{"formula": "K3Sb", "sg": "P63/mmc", "xc": "PET-OMat-S (machine-learned potential)", "volume of the unit cell [Å³]": 353.7, "number of atoms in the cell": 8, "volume per atom [Å³]": 44.21}
{"formula": "HfCl4", "sg": "P2/c", "xc": "optB88-vdW", "volume of the unit cell (10 atoms) [Å³]": 264.5}
{"formula": "Cu4KP3", "sg": "R-3m", "xc": "MACE-MPA-0 (machine-learned potential)", "volume of the unit cell (hexagonal axes, 24 atoms) [Å³]": 430.8}
{"formula": "Ag3SrZn2", "sg": "P6/mmm", "xc": "MACE-MPA-0 (machine-learned potential)", "volume of the unit cell (6 atoms) [Å³]": 127.7}